Calculated properties

Formula	Symmetry	Functional	Result
Cs3PdAu2Br9	P-3m1, trigonal	r2SCAN+rVV10	states at Fermi level with spin-orbit coupling 0.22 per eV per atom
L21 TbAu2In	-	DFT (r2SCAN)	states at Fermi level with spin-orbit coupling 0.38 per eV per atom
TaPd4Au3	C2/m, monoclinic	DFT (r2SCAN)	states at Fermi level with spin-orbit coupling 0.50 per eV per atom
ZrPt6Cu	P4/mmm, tetragonal	DFT (r2SCAN)	states at Fermi level with spin-orbit coupling 0.86 per eV per atom; cohesive energy with spin-orbit coupling 5.66 eV/atom